When Ni2OSBr2 (Pmm2) is calculated with r2SCAN+rVV10 (remark: another spin order may be lower), the total moment μ_tot is 2.00 μB per formula unit. We ran r²SCAN on La3Nb2Ge2 (P2/m) (remark: the magnetic order is undecided) and found that its total moment μ_tot is 0.54 μB per formula unit. When Rb2WO4 (P2_1/m) is calculated with GGA-PBE, the total moment μ_tot is 0.00 μB per formula unit. When KGdS2 (R-3m) is calculated with GGA-PBEsol (remark: other calculations of this phase find no net moment), the total moment μ_tot is 7.0 μB per formula unit. When Cs2SrTaO4F (Cmcm) is calculated with r²SCAN, the total moment μ_tot is 0.00 μB per formula unit. When Rb2HgO2 (I4/mmm) is calculated with r²SCAN, the total moment μ_tot is 0.00 μB per formula unit. When quaternary Heusler MnCoNiSn is calculated with GGA-PBEsol, the total moment μ_tot is 4.86 μB per formula unit. When Sc3Ti3In2 (Amm2) is calculated with LDA, the total moment μ_tot is 0.00 μB per formula unit. When MnAl2PbO6 (R3) is calculated with HISS (remark: not the ground state), the total moment μ_tot is 3.0 μB per formula unit. When SrLaZnRuO6 (Pc) is calculated with r²SCAN, the total moment μ_tot is 0.00 μB per formula unit. We ran r²SCAN on Co4RuAl3 (P4mm) (remark: another spin order may be lower) and found that its total moment μ_tot is 6.84 μB per formula unit. When Sb24BAs7S48 (Cm) is calculated with r²SCAN, the total moment μ_tot is 0.00 μB per formula unit. When AsMn2SbO6 (R3m) is calculated with GGA-PBEsol (remark: another spin order may be lower), the total moment μ_tot is 8.0 μB per formula unit. When NaCrH4 (P-421m) is calculated with r²SCAN, the total moment μ_tot is 0.00 μB per formula unit. We ran r2SCANh on La7HoAg8O16 (P-1) (remark: 4f moments left out) and found that its total moment μ_tot is 0.00 μB per formula unit. When Ni2TiTe3 (P2_1/m) is calculated with r2SCAN+rVV10, the total moment μ_tot is 0.00 μB per formula unit. When Al5Se8 (F-43m) is calculated with r2SCAN+rVV10, the total moment μ_tot is 0.00 μB per formula unit. When Y2MnCuC (P4/mmm) is calculated with r²SCAN, the total moment μ_tot is 0.00 μB per formula unit. When Li2MgMn3N3 (P21/m) is calculated with r²SCAN, the total moment μ_tot is 0.00 μB per formula unit. We ran r²SCAN on Sr2In (Pnma) and found that its total moment μ_tot is 0.00 μB per formula unit. When CrPt2In (P4/mmm) is calculated with HSE (remark: doubtful: the run may have ended in a false, metastable or unconverged electronic or spin state), the total moment μ_tot is 0.09 μB per formula unit. We ran r2SCAN+rVV10 on Rb3Y3PuSe8 (R-3m) and found that its total moment μ_tot is 4.00 μB per formula unit. We ran r2SCAN+U on ZnMnFe4O8 (F-43m) and found that its total moment μ_tot is 15.00 μB per formula unit. When Zn2HfO4 (Pnnm) is calculated with r²SCAN, the total moment μ_tot is 0.00 μB per formula unit.